DFT results

Q: What does DFT (PBE) give for FeGe(OH)₆ (space group P1)?
A: The local spin moment on Fe is 3.42 μB.